We ran PBEsol+DMFT on Ti6Al2PN (C2/m, no. 12) and found that its γ is 20.79 mJ/(mol K²).